Calculated properties

KAlF$_{4}$(001) (P4/mbm)/RbAlF$_{4}$(001) (P4/mbm) interface | r2SCAN+rVV10 | work of separation: 0.807 J/m² | shortest distance across: 2.65 Å | interface dipole: 0.811 eV
PtSb(10$\bar{1}$0) (P6$_{3}$/mmc)/AlF$_{3}$(11$\bar{2}$0) (R$\bar{3}$c) interface | r2SCAN+rVV10 (remark: this method failed a lab check: work of separation) | work of separation: 0.27 J/m²
I41/a BaMoO4(112) on C2/c LaNbO4(010) | r2SCAN+rVV10 | work of separation: 0.915 J/m² | shortest distance across: 2.50 Å | interface dipole: -0.300 eV
P-3m1 HfSe2(0001) on I4/mmm Sr3Ti2O7(001) | r2SCAN+rVV10 | work of separation: 0.37 J/m² | shortest distance across: 3.14 Å | interface dipole: 1.01 eV
ScSi(111) (Cmcm)/ThP(100) (Fm$\bar{3}$m) interface | r2SCAN+rVV10 | work of separation: 1.71 J/m² | shortest distance across: 2.65 Å | contact potential: 1.26 eV
BaF$_{2}$(111) (Fm$\bar{3}$m)/Cs$_{2}$SnCl$_{6}$(111) (Fm$\bar{3}$m) interface | r2SCAN+rVV10 | work of separation: 0.273 J/m² | shortest distance across: 2.81 Å | interface dipole: 0.335 eV
K$_{2}$SiF$_{6}$(110) (Fm$\bar{3}$m)/CsPbBr$_{3}$(010) (Pnma) interface | r2SCAN+rVV10 | work of separation: 0.286 J/m² | shortest distance across: 2.78 Å | interface dipole: -0.0630 eV
P4/mmm TiAl(001) on Pm-3m MgPd(100) | r2SCAN+rVV10 | work of separation: 4.16 J/m² | shortest distance across: 2.45 Å | contact potential: 0.13 eV